DFT results

- Ag$_{2}$SnTe$_{2}$S [No. 36], conduction-band electrons: r²SCAN + SOC (remark: The undoped crystal's own electrons and holes change the coefficient by 10 μV/K or more up to 10¹⁸ per cm³ at 300 K, up to 10¹⁹ at 600 K and up to 10¹⁹ at 900 K, and the second set's often at heavier doping and lower temperature too. Those values hang on the gap, and on giving electrons and holes the same relaxation time. r2SCAN usually makes a gap too narrow. HSE06 gives these bands a gap of 0.52 eV) thermopower S with 1e+18 carriers/cm³ at 900 K -90 μV/K, thermopower S with 1e+19 carriers/cm³ at 900 K -114 μV/K, thermopower S with 1e+20 carriers/cm³ at 900 K -145 μV/K, thermopower S with 1e+21 carriers/cm³ at 900 K -78 μV/K
- quartz (silicon(IV) oxide) [No. 154], aluminum at the silicon position neighboring fluorine at the oxygen position: r²SCAN lowest energy found relative to the nearest-neighbour configuration for defects 3.53 Å apart in charge state 0 1.16 eV, lowest energy found relative to the nearest-neighbour configuration for defects 3.62 Å apart in charge state 0 1.41 eV